Simulation summary

Q: What does r2SCAN give for HfMnAu4 intermetallic (C2/m, No. 12)?
A: The energy above hull is 0.0 meV/atom, the cohesive energy is 4.35 eV/atom, the states at Fermi level is 0.32 per eV per atom, the unenhanced Sommerfeld coefficient is 4.44 mJ/(mol K²), the density is 15.96 g/cm³ and the formation energy with spin-orbit coupling is -0.490 eV/atom.

Q: What does r2SCAN give for CrRh4Zn3 (P4/mmm)?
A: The energy above hull is 0.0 meV/atom, the cohesive energy is 4.11 eV/atom, the states at Fermi level is 0.38 per eV per atom, the unenhanced Sommerfeld coefficient is 7.12 mJ/(mol K²) and the density is 10.28 g/cm³.

Q: What does r2SCAN give for Ta4CuB (P4/mcc)?
A: The energy above hull is 16 meV/atom, the cohesive energy is 7.28 eV/atom, the states at Fermi level is 0.53 per eV per atom, the unenhanced Sommerfeld coefficient is 7.56 mJ/(mol K²), the density is 15 g/cm³ and the formation energy with spin-orbit coupling is -0.301 eV/atom.

Q: What does PBEsol+DMFT give for Co6BGa2 (P-62m, No. 189)?
A: The electronic heat capacity coefficient γ is 127.17 mJ/(mol K²).

Q: What does r²SCAN+U give for Sr3Mn2TiO9 (strontium manganese titanium oxide) (P-3m1, No. 164)?
A: The isochoric heat capacity (50 K) is 38 J/(mol K), the isochoric heat capacity (100 K) is 122 J/(mol K), the isochoric heat capacity (200 K) is 238 J/(mol K), the isochoric heat capacity (298 K) is 296 J/(mol K), the isochoric heat capacity (600 K) is 350 J/(mol K) and the isochoric heat capacity (1000 K) is 364 J/(mol K).

Task: estimate the a learned potential, harmonic, on a structure that the potential relaxed and DFT didn't result for CoNiB2 (cobalt nickel boride) (P21/m, No. 11).
Answer: ratio of the lowest phonon gap's upper edge to its lower (1 if there is no gap) by a learned potential 1.43, zero-point energy by a learned potential 74.4 meV per atom and vibrational entropy at 298 K by a learned potential 64.4 J/(mol K)

Q: What does r2SCAN give for Ca2CrN2 (C2/m)?
A: The energy above hull is 117 meV/atom, the cohesive energy is 4.35 eV/atom, the states at Fermi level is 0.16 per eV per atom, the unenhanced Sommerfeld coefficient is 1.95 mJ/(mol K²) and the density is 3.42 g/cm³.

Task: estimate the r2SCAN result for EuIrGe2 (europium iridium germanide) (Cmcm, No. 63).
Answer: vibrational entropy (50 K) 24.8 J/(mol K), vibrational entropy (100 K) 65.2 J/(mol K), vibrational entropy (200 K) 123.2 J/(mol K), vibrational entropy (298 K) 160.8 J/(mol K), vibrational entropy (600 K) 228.8 J/(mol K) and vibrational entropy (1000 K) 279.6 J/(mol K)

Task: estimate the PBEsol+DMFT result for MnCuP4 (manganese copper phosphide) (P2/m, No. 10).
Answer: electronic heat capacity coefficient γ 5.622 mJ/(mol K²)

Task: estimate the PBEsol+DMFT result for Cr12Fe2Ru intermetallic (I4/m, No. 87).
Answer: electronic heat capacity coefficient γ 74.43 mJ/(mol K²)

Q: What does r2SCAN give for ScZrFeRu intermetallic (F-43m, No. 216)?
A: The energy above hull is 158 meV/atom, the cohesive energy is 5.46 eV/atom, the states at Fermi level is 0.46 per eV per atom, the unenhanced Sommerfeld coefficient is 4.32 mJ/(mol K²) and the density is 7.57 g/cm³.

Q: What does r2SCAN give for Ba2SrO3 (barium strontium oxide) (P-3m1, No. 164)?
A: The vibrational entropy (50 K) is 22.2 J/(mol K), the vibrational entropy (100 K) is 69.0 J/(mol K), the vibrational entropy (200 K) is 146.4 J/(mol K), the vibrational entropy (298 K) is 199.8 J/(mol K), the vibrational entropy (600 K) is 300.6 J/(mol K) and the vibrational entropy (1000 K) is 375.6 J/(mol K).